First-principles data

Compound  Symmetry  Functional  CB-edge spin splitting Δ$_c$ from HSE06 [meV]  HSE06+SOC band gap [eV]  HSE06 spin-splitting energy ΔE at the VBM [meV]  Coefficient of the k-linear term in the valence-band-edge spin splitting calculated with HSE06 [eV Å]  Coefficient of the k-linear term in the conduction-band-edge spin splitting calculated with HSE06 [eV Å]  E$_g$^dir − E$_g$ (HSE06+SOC) [eV]
rhombohedral PbCN$_2$  R-3m  HSE06 with spin-orbit coupling  0.000  1.66  0.000  0.00  0.00  1.08